Simulation summary

DFT (PBE) run on In3P2As [P3m1] finished: cell volume (6 atoms) = 164.8 Å³
HISS run on BiAlO2S [P4mm] finished: cell volume = 75.28 Å³, number of formula units Z = 1
r2SCAN meta-GGA run on ordered Ta0.25Nb0.75S2 [Immm] finished: cell volume (24 atoms) = 488.6 Å³, volume per atom = 20.36 Å³
vdW-DF-cx run on platinum monogermanide [F-43m] finished: cell volume = 174.7 Å³, number of atoms in the cell = 8
r2SCAN meta-GGA run on NaGaSe2 [I4/mcm] finished: cell volume (16 atoms) = 369.8 Å³, volume per atom = 23.12 Å³
r2SCAN meta-GGA run on Ga3BN2P2 [P3m1] finished: cell volume = 108.9 Å³, number of atoms in the cell = 8
PBE0 run on NaCl-type holmium mononitride finished: cell volume = 114.1 Å³, number of atoms in the cell = 8
DFT (PBEsol) run on NbTi3P2 [I4mm] finished: cell volume (Z = 2) = 173.8 Å³
MS-B86bl run on Ba3ZrAl2O9 [P-3m1] finished: cell volume = 197.2 Å³, number of atoms in the cell = 15
r2SCAN+rVV10 run on NaCdSb [F-43m] finished: cell volume = 316.4 Å³, number of atoms in the cell = 12
MACE-MPA-0 (machine-learned potential) run on Y6Ga2Al [P-62m] finished: cell volume = 242.6 Å³, number of formula units Z = 1
PET-OMat-S (machine-learned potential) run on Sn5S2Se2Te [R3m] finished: cell volume (hexagonal axes) = 826.3 Å³, number of formula units Z = 3, volume per atom = 27.54 Å³
DFT-LDA run on Rb2TeF4Br2 [I4/mmm] finished: cell volume = 460.8 Å³, number of formula units Z = 2
r2SCAN meta-GGA run on DyH2 [Fm-3m] finished: cell volume = 139.0 Å³, number of formula units Z = 4, volume per atom = 11.58 Å³
r2SCAN meta-GGA run on SrRhZnIn [R3m] finished: cell volume (hexagonal axes) = 292.1 Å³, number of atoms in the cell = 12
r2SCAN+U+rVV10 run on NiAl2Br8 [C2/c] finished: cell volume (44 atoms) = 1285 Å³, volume per atom = 29.20 Å³